DFT results

Br8 Fe2 Mn1 [C2/m]
functional: r2SCAN+U+rVV10 shifted to the HSE06 gap
calculated onset above band gap: 0.03 eV
onset of direct absorption at 10 per μm: 2.86 eV
direct absorption at 589 nm: 0.00 per μm
efficiency of an ideal solar cell 0.5 μm thick by direct absorption: 10.4 %

Ga1 Nd1 Ni1 [Pnma]
functional: r2SCAN
wavelength (dip in reflectance): 420 nm
reflectance (dip in reflectance): 47 %

carbon ditelluride (CTe$_2$) [Pa$\bar{3}$]
functional: r2SCAN+rVV10
density: 7.225 g/cm³
mean distance to the nearest neighbour: 2.571 Å
lattice constant a: 6.263 Å
shortest distance from Te to another atom: 2.571 Å

Zn4SeS3 [P-43m], interstitial H
functional: HSE06
transition level above valence band (+1/-1): 1.98 eV
transition level below conduction band (+1/-1): 1.08 eV

Ga1 Rh4 Si1 Zn2 [P4/mmm]
functional: r2SCAN
plasma frequency: 4.85 eV
rms Fermi velocity: 7.96 ×10⁵ m/s
resistivity times mean free path: 20.7 ×10⁻¹⁶ Ω m²
lowest plasma frequency: 4.82 eV
highest plasma frequency: 4.87 eV
resistivity times mean free path along best axis: 20.4 ×10⁻¹⁶ Ω m²

Na3 Nb1 Se4 [P$\bar{4}$3m]
functional: r2SCAN+rVV10
field gradient Vzz (Na): -0.97 ×10²¹ V/m²
field gradient's asymmetry (Na): 0.00
quadrupole coupling size (Na): 2.45 MHz
highest NQR line (Na): 1.22 MHz
field gradient Vzz (Nb): 0.00 ×10²¹ V/m²
field gradient Vzz (Se): 0.90 ×10²¹ V/m²

P4 Si1 Sn1 Zn2 [I$\bar{4}$], Sb$_{\mathrm{Sn}}$
functional: r2SCAN with HSE06 band edges
unpaired electrons (charge +1): 0.00
unpaired electrons (charge 0): 1
unpaired electrons (charge -1): 0.00

Pr1 S6 Sc3 [P2$_1$/m]
functional: r2SCAN
volume: 21.0 Å³ per atom

Fe3 H6 Na1 O14 S2 [C2]
functional: r2SCAN+U
energy above hull: 0.0 meV/atom
density: 3.14 g/cm³
experiment: Fe3 H6 Na1 O14 S2 (natrojarosite, R-3m): density = 3.18 g/cm³

MgCu9Sb2 [R-3m]
functional: r2SCAN
permittivity at 633 nm (ε1): -17
permittivity at 633 nm (ε2): 19

C$_6$H$_8$BKN$_4$ [Cmc2$_1$]
functional: r2SCAN and r2SCAN+rVV10
remark: signs depend on the cell's orientation
electrons' part of the Pockels coefficient (r33): -0.36 pm/V
electrons' part of the Pockels coefficient (r23): 0.07 pm/V
electrons' part of the Pockels coefficient (r42): 0.08 pm/V
electrons' part of the Pockels coefficient (r13): 0.00 pm/V
electrons' part of the Pockels coefficient (r51): 0.00 pm/V

As1 Cu1 Ga2 S2 [I$\bar{4}$m2]
functional: r2SCAN
shear modulus: 41 GPa
Young's modulus: 105 GPa

CaIn2S4 [Cccm], interstitial S, in the growth that favours it most
functional: r2SCAN with HSE06 band edges
remark: further charges may be stable
formation energy with Fermi level at valence band top (charge +4): -0.08 eV
formation energy with Fermi level at valence band top (charge +3): -0.38 eV
formation energy with Fermi level at valence band top (charge +2): -0.60 eV
formation energy with Fermi level at valence band top (charge +1): 0.34 eV
formation energy with Fermi level at valence band top (charge 0): 1.25 eV
formation energy with Fermi level at valence band top (charge -1): 3.64 eV

beta-Ge3N4 [P63/m]
functional: AMSET (on r2SCAN's bands)
mobility of electrons in the photodiode: 386.6 cm²/(V s)
mobility of holes in the photodiode: 11.7 cm²/(V s)

Ir3 Ru1 [I4/mmm]
functional: optPBE-vdW
volume: 14.5 Å³ per atom

B6 Co21 W2 [Fm$\bar{3}$m]
functional: r2SCAN
unscreened plasma energy of free electrons: 2.48 eV
plasmonic quality −ε1/ε2 at 633 nm: 0.04
sunlight absorbed by an opaque piece: 39 %
daylight through a 10 nm film: 18 %
mean interband ε2 from 800 to 2500 nm: 49

Nb2 Te1 [C2/m]
functional: r2SCAN
states at Fermi level with spin-orbit coupling: 0.49 per eV per atom

Hg1 Mg1 S4 Zn2 [I$\bar{4}$2m]
functional: r2SCAN
gap slope with pressure: 50.6 meV/GPa
calculated gap slope with log volume: -3.44 eV
calculated least direct gap slope with log volume: -3.44 eV
hydrostatic bulk modulus: 68.0 GPa

Al4 Ba1 S7 [Pmn2$_1$], conduction electrons
functional: HSE06 + spin-orbit coupling
Seebeck coefficient at 900 K (doping 1e+18 per cm³): -630 μV/K
Seebeck coefficient at 900 K (doping 1e+19 per cm³): -433 μV/K
Seebeck coefficient at 900 K (doping 1e+20 per cm³): -249 μV/K
Seebeck coefficient at 900 K (doping 1e+21 per cm³): -106 μV/K

Na3 O5 Rb1 W1 [C2/m]
functional: r2SCAN
nearest neighbours (W–O): 1.81 Å
nearest neighbours (Na–O): 2.26 Å
nearest neighbours (Rb–O): 2.95 Å

Zr3Mn2Zn [P4/mmm], (110) surface, 6.8 Å film
functional: WC
work function: 3.66 eV

La5Cu2Ag5 [C2/m]
functional: r2SCAN
states at the Fermi level: 0.76 per eV per atom

Al1 Ga3 N3 P1 [P3m1]
functional: PBEsol
formation energy: -0.44 eV per atom

C$_{13}$H$_{21}$NO$_2$S$_2$ [P2$_1$]
functional: r2SCAN+rVV10 shifted to the HSE06 gap
refractive index at long wavelengths: 1.70
electronic permittivity: 2.88
refractive index at 589 nm: 1.72
birefringence at long wavelengths: 0.105
birefringence at 589 nm: 0.118
Abbe number: 37